Simulation summary

At the PET-OMAD-S (machine-learned potential) level, Ca2AgSi (space group Fm-3m, cubic) shows a lowest optical phonon at the zone centre (negative if imaginary) of 79.43 cm⁻¹, a mean linear thermal expansion coefficient at 300 K of 20.01 10⁻⁶/K, a mean Grüneisen parameter at 300 K of 1.632, a heat capacity at constant pressure at 300 K of 98.00 J/(mol K) and an entropy at 298.15 K of 155.60 J/(mol K).
According to r2SCAN+rVV10, C4H6CaN6O8P2 (space group P21/c) has an isochoric heat capacity (50 K) of 70 J/(mol K), an isochoric heat capacity (100 K) of 138 J/(mol K), an isochoric heat capacity (200 K) of 238 J/(mol K), an isochoric heat capacity (298 K) of 319 J/(mol K), an isochoric heat capacity (600 K) of 475 J/(mol K) and an isochoric heat capacity (1000 K) of 564 J/(mol K).
According to r²SCAN, LaFe2SiP (space group I4mm, tetragonal) has an energy above hull of 182 meV/atom, a cohesive energy of 4.95 eV/atom, a states at Fermi level of 0.37 per eV per atom, an unenhanced Sommerfeld coefficient of 4.40 mJ/(mol K²) and a density of 6.19 g/cm³.
At the r²SCAN level, Gd2YPt2CuIn3 (space group Amm2) shows an energy above hull of 0.0 meV/atom, a cohesive energy of 4.76 eV/atom, a states at Fermi level of 0.56 per eV per atom, an unenhanced Sommerfeld coefficient of 11.97 mJ/(mol K²), a density of 10.28 g/cm³ and a formation energy with spin-orbit coupling of -0.911 eV/atom.
At the r2SCAN+rVV10 level, Al0.63Mg0.21Zr0.16O1.48 glass (remark: a learned potential made the glass) shows a vibrational entropy at 300 K of 1.76 k_B per atom and a zero-point energy of 83.7 meV/atom.
According to r²SCAN, MgMo6S8 (space group R-3) has an energy above hull of 31 meV/atom, a cohesive energy of 4.83 eV/atom, a states at Fermi level of 0.61 per eV per atom, an unenhanced Sommerfeld coefficient of 21.4 mJ/(mol K²) and a density of 5.20 g/cm³.
According to r²SCAN, Sr2IrIn3 (space group P63/mmc, hexagonal) has an energy above hull of 58 meV/atom, a cohesive energy of 3.49 eV/atom, a states at Fermi level of 0.45 per eV per atom, an unenhanced Sommerfeld coefficient of 6.36 mJ/(mol K²), a density of 7.85 g/cm³ and a formation energy with spin-orbit coupling of -0.507 eV/atom.
According to r²SCAN, Y2Sc2CSb2 (space group I4/mmm, tetragonal) has an energy above hull of 0.0 meV/atom, a cohesive energy of 5.25 eV/atom, a states at Fermi level of 0.56 per eV per atom, an unenhanced Sommerfeld coefficient of 9.24 mJ/(mol K²), a density of 5.49 g/cm³ and a formation energy with spin-orbit coupling of -1.102 eV/atom.
According to r²SCAN, BaGdO2 (space group R-3m) has a vibrational entropy (50 K) of 11.2 J/(mol K), a vibrational entropy (100 K) of 36.8 J/(mol K), a vibrational entropy (200 K) of 82.8 J/(mol K), a vibrational entropy (298 K) of 116.8 J/(mol K), a vibrational entropy (600 K) of 182.4 J/(mol K) and a vibrational entropy (1000 K) of 232.8 J/(mol K).
At the r²SCAN level, Cu7Zn2 (space group P-62m, hexagonal) shows an energy above hull of 42 meV/atom, a cohesive energy of 3.38 eV/atom, a states at Fermi level of 0.27 per eV per atom, an unenhanced Sommerfeld coefficient of 5.67 mJ/(mol K²) and a density of 8.90 g/cm³.
At the r²SCAN level, Sc2Mn2Zn15 (space group R-3m) shows an energy above hull of 25 meV/atom, a cohesive energy of 2.12 eV/atom, a states at Fermi level of 0.36 per eV per atom, an unenhanced Sommerfeld coefficient of 16.1 mJ/(mol K²) and a density of 6.87 g/cm³.
At the r²SCAN level, IrPd (space group Pmmn, orthorhombic) shows an energy above hull of 81 meV/atom, a cohesive energy of 5.53 eV/atom, a states at Fermi level of 1.12 per eV per atom, an unenhanced Sommerfeld coefficient of 5.28 mJ/(mol K²), a density of 17.1 g/cm³ and a formation energy with spin-orbit coupling of 0.066 eV/atom.
At the r2SCAN+rVV10 level, La4GeSbN (space group Cmcm) shows an energy above hull of 76 meV/atom, a cohesive energy of 5.26 eV/atom, a states at Fermi level of 0.54 per eV per atom, an unenhanced Sommerfeld coefficient of 8.96 mJ/(mol K²), a density of 6.40 g/cm³ and a formation energy with spin-orbit coupling of -1.178 eV/atom.
At the PBEsol+DMFT level, L12 TaRh3 shows an electronic heat capacity coefficient γ of 5.356 mJ/(mol K²).
At the r²SCAN level, Pt9GaAl2 (space group P4/mmm) shows an energy above hull of 16 meV/atom, a cohesive energy of 5.73 eV/atom, a states at Fermi level of 0.69 per eV per atom, an unenhanced Sommerfeld coefficient of 19.4 mJ/(mol K²), a density of 17.59 g/cm³ and a formation energy with spin-orbit coupling of -0.611 eV/atom.
According to r2SCAN, harmonic, nickel digermanide (NiGe2) (space group Cmce, orthorhombic) has a vibrational entropy at 298 K by r2SCAN of 101.1 J/(mol K), a highest phonon at Γ without the LO shift by r2SCAN of 260 cm⁻¹, a most imaginary phonon (negative, or 0 if there is none) by r2SCAN of 0 cm⁻¹, a lowest optical phonon at Γ (negative if imaginary) by r2SCAN of 91 cm⁻¹, a mean phonon frequency by r2SCAN of 160 cm⁻¹ and a zero-point energy by r2SCAN of 29.7 meV per atom.
According to r2SCAN, harmonic, GeS2 (space group Fd-3m) has a ratio of the lowest phonon gap's upper edge to its lower (1 if there is no gap) by r2SCAN of 1.09, a zero-point energy by r2SCAN of 42.0 meV per atom and a vibrational entropy at 298 K by r2SCAN of 79.8 J/(mol K). As measured, GeS2 (phase not stated) has a standard entropy of 87.446 J/(mol K) (298.15 K).
At the r²SCAN level, CaPdIn2 (space group Cmcm, orthorhombic) shows an energy above hull of 0.0 meV/atom, a cohesive energy of 3.46 eV/atom, a states at Fermi level of 0.39 per eV per atom, an unenhanced Sommerfeld coefficient of 3.68 mJ/(mol K²) and a density of 6.87 g/cm³.
According to r²SCAN, KNa4Pd3F12 (space group Im-3) has an energy above hull of 18 meV/atom, a cohesive energy of 3.65 eV/atom, a states at Fermi level of 0.61 per eV per atom, an unenhanced Sommerfeld coefficient of 28.6 mJ/(mol K²) and a density of 4.12 g/cm³.
According to r²SCAN, CrB-type yttrium monosilicide (YSi) has an energy above hull of 0.0 meV/atom, a cohesive energy of 5.29 eV/atom, a states at Fermi level of 0.48 per eV per atom, an unenhanced Sommerfeld coefficient of 2.24 mJ/(mol K²) and a density of 4.47 g/cm³. Experimentally, YSi (Cmcm) has a density of 4.53 g/cm³ (X-ray).
According to PBEsol+DMFT, Fe3Sn2 (space group R-3m, rhombohedral) (-3% equibiaxial strain in (0001)) has an electronic heat capacity coefficient γ of 113.45 mJ/(mol K²).
According to r²SCAN, amorphous Ni50B30W20 (remark: a learned potential made the glass) has a states at Fermi level of 0.57 per eV per atom and a bare Sommerfeld coefficient of 1.6 ×10⁻⁴ k_B/K per atom.
According to PBEsol+DMFT, rutile vanadium dioxide (VO2) (space group P42/mnm, tetragonal) has an electronic heat capacity coefficient γ of 20.853 mJ/(mol K²).
At the a learned potential, harmonic, at constant volume, without any electrons' part, on a structure that the potential relaxed and DFT didn't level, Na3Si3N5 (space group Cm, monoclinic) shows a harmonic heat capacity at 298 K by a learned potential of 180 J/(mol K).
At the PBEsol+DMFT level, LaRhSn3 (space group I4mm) shows an electronic heat capacity coefficient γ of 4.115 mJ/(mol K²).
According to r²SCAN, Sr3Ag4Al2 (space group C2/m, monoclinic) has an energy above hull of 36 meV/atom, a cohesive energy of 2.93 eV/atom, a states at Fermi level of 0.54 per eV per atom, an unenhanced Sommerfeld coefficient of 11.52 mJ/(mol K²) and a density of 5.30 g/cm³.
According to r²SCAN, Sr2Ca5Mg (space group I4/mmm, tetragonal) has an energy above hull of 49 meV/atom, a cohesive energy of 1.94 eV/atom, a states at Fermi level of 1.28 per eV per atom, an unenhanced Sommerfeld coefficient of 24.08 mJ/(mol K²) and a density of 1.93 g/cm³.
According to r²SCAN, BiFeIrO6 (space group P-31c, trigonal) has an energy above hull of 141 meV/atom, a cohesive energy of 4.49 eV/atom, a states at Fermi level of 0.25 per eV per atom, an unenhanced Sommerfeld coefficient of 5.22 mJ/(mol K²), a density of 8.83 g/cm³ and a formation energy with spin-orbit coupling of -0.986 eV/atom.
At the r²SCAN level, Ag2Cu2TiS4 (space group I-42m) shows a vibrational entropy (50 K) of 50.4 J/(mol K), a vibrational entropy (100 K) of 118.8 J/(mol K), a vibrational entropy (200 K) of 230.4 J/(mol K), a vibrational entropy (298 K) of 308.7 J/(mol K), a vibrational entropy (600 K) of 457.2 J/(mol K) and a vibrational entropy (1000 K) of 570.6 J/(mol K).
At the PET-OMAD-S (machine-learned potential) level, GaAlN2 (space group P3m1, trigonal) shows an entropy at 298.15 K of 55.28 J/(mol K).
At the r2SCAN+rVV10 level, Pb2HgO2I2 (space group C2/m, monoclinic) shows an isochoric heat capacity (50 K) of 89.6 J/(mol K), an isochoric heat capacity (100 K) of 123.2 J/(mol K), an isochoric heat capacity (200 K) of 151.2 J/(mol K), an isochoric heat capacity (298 K) of 162.4 J/(mol K), an isochoric heat capacity (600 K) of 170.8 J/(mol K) and an isochoric heat capacity (1000 K) of 173.6 J/(mol K).
According to r²SCAN, KBaRu2O8 (space group C2/m, monoclinic) has an energy above hull of 66 meV/atom, a cohesive energy of 4.64 eV/atom, a states at Fermi level of 0.44 per eV per atom, an unenhanced Sommerfeld coefficient of 12.4 mJ/(mol K²) and a density of 3.80 g/cm³.